Simulation summary

| Formula | Symmetry | Case | Method | Remark | Conduction band minimum below the vacuum level [eV] |
|---|---|---|---|---|---|
| Ag₂InAlTe₄ (silver indium aluminum telluride) | I4̄, no. 82 | (1 0 1) face, outermost layer Te, subsurface In, from the bulk band edges | HSE06 hybrid DFT | - | 4.06 |
| Al4V2O9 | P-3c1 | (0001) surface, ending in V over 3 O, from the bulk band edges | HSE06 hybrid DFT | - | 2.06 |
| pyrite-type SiN₂ | - | (1 1 0) face, 7.9 Å film | HSE06 hybrid DFT | - | 4.46 |
| YCuZnAs₂ (yttrium copper zinc arsenide) | P3m1, no. 156 | (112̄0) face, outermost layer YCuZnAs₂, subsurface YCuZnAs₂, from the bulk band edges | HSE06 hybrid DFT | - | 3.53 |
| anticotunnite dilithium oxide | - | (1 0 0) face, outermost layer Li, subsurface Li and 2 O, from the bulk band edges | r2SCAN meta-GGA | - | -2.76 |
| Ag3SbF12 | P-1 | (1-10) surface, ending in F over F and F, from the bulk band edges | r2SCAN meta-GGA | - | 7.95 |
| half-Heusler YNiBi | - | (1 1 1) face, outermost layer Y, subsurface Ni, from the bulk band edges | HSE06 hybrid DFT | - | 2.84 |
| BaP2O6 | P21/c | (10-1) surface, ending in 2 O over O, from the bulk band edges | HSE06 hybrid DFT | - | 0.99 |
| MgTl₂SiTe₄ | I4̄2m, no. 121 | (1 0 0) face, 4.2 Å film | r²SCAN+SOC | - | 4.46 |
| monoclinic nickel diphosphide | C2/c, no. 15 | (0 0 1) face, outermost layer P, subsurface Ni, from the bulk band edges | r2SCAN meta-GGA | - | 4.96 |
| GaBAs₂ | P3m1, no. 156 | (112̄0) face, 7.3 Å film | PBEsol+D3(BJ) | - | 4.06 |
| cristobalite-like GeSe2 | I-42d | (110) surface, ending in half a plane of GeSe2 over GeSe2, from the bulk band edges | r²SCAN+rVV10 | - | 4.31 |
| InGa₄AsSb₄ | R3m, no. 160 | (112̄0) face, 4.3 Å film | DFT (PBEsol) | - | 3.87 |
| lutetium oxide bromide | - | two-dimensional (2D) nanosheet, two layers, parallel, Br over O | DFT-LDA | - | 3.66 |
| Sr₅Ga₆O₁₄ (strontium gallium oxide) | P2₁/c, no. 14 | (1 0 1) face, outermost layer half a layer of O, subsurface half a layer of O and O, from the bulk band edges | HSE06 hybrid DFT | - | 2.01 |
| platinum disulphide | Pbca, no. 61 | two-dimensional (2D) nanosheet, 1 layer | vdW-DF-cx | - | 3.82 |
| Mg₄VO₅ (magnesium vanadium oxide) | I4/m, no. 87 | (0 0 1) face, 4.2 Å film | HSE06 hybrid DFT | not the ground state | 1.50 |
| BaTm₂S₄ (barium thulium sulfide) | Pnma, no. 62 | (1 0 0) face, outermost layer Ba, subsurface S, from the bulk band edges | r²SCAN+rVV10 | 4f levels left out | 2.45 |
| KPO₂NH | R3̄, no. 148 | (101̄1) face, outermost layer O (out of O₂N), subsurface H, PNH, ON (out of O₂N) and O, from the bulk band edges | r2SCAN meta-GGA | - | 1.75 |
| BiInSe₃ (bismuth indium selenide) | Pnma, no. 62 | (1 0 0) face, 9.8 Å film | HISS | - | 5.12 |
| double perovskite Ca2FeOsO6 | P21/c | (10-1) surface, ending in half a plane of O over half a plane of O, O, Ca2FeOs, O, 2 O, 2 O and O, from the bulk band edges | r²SCAN+U | - | 3.96 |
| KLiO (potassium lithium oxide) | Cmce, no. 64 | (0 0 1) face, 6.4 Å film | WC | - | 1.35 |
| CsH₃P₂O₆ | P1̄, no. 2 | (0 1 1) face, outermost layer 2 H, subsurface half a layer of O and O, from the bulk band edges | r2SCAN meta-GGA | - | 0.04 |
| Tl₂MnSnCl₆ (thallium manganese tin chloride) | R3̄, no. 148 | (112̄0) face, 14.8 Å film | DFT (PBEsol) | not the ground state | 3.77 |
| SnSSe | P63mc | sheet, 1 layer | r²SCAN+D3(BJ) | doubtful | 5.33 |
| Cs₂WO₂F₄ | C2/m, no. 12 | (0 1 0) face, 6.1 Å film | HSE06 hybrid DFT | - | 1.99 |
| NaH₂AsO₄·H₂O | P2₁/m, no. 11 | (1 0 1̄) face, outermost layer O, subsurface H and H, from the bulk band edges | r²SCAN+rVV10 | - | 3.33 |
| Mg₂PdF₈ (magnesium palladium fluoride) | C2/m, no. 12 | (1 1 1̄) face, outermost layer F, subsurface F, from the bulk band edges | HSE06 hybrid DFT | - | 7.43 |
| Zn5SeS4 | I-4m2 | (100) surface, ending in Zn5SeS4 over Zn5SeS4, from the bulk band edges | r2SCAN meta-GGA | - | 3.75 |
| palladium(II) selenite | - | two-dimensional (2D) nanosheet | MS-PBEl | - | 4.04 |
| CaCd2P2 | P-3m1 | (10-11) surface, ending in Cd over P, from the bulk band edges | HSE06 hybrid DFT | - | 2.65 |
| RbGd₂CuSe₄ (rubidium gadolinium copper selenide) | Cmcm, no. 63 | (0 1 1) face, outermost layer Se, subsurface Rb and Gd, from the bulk band edges | r²SCAN+rVV10 | - | 2.90 |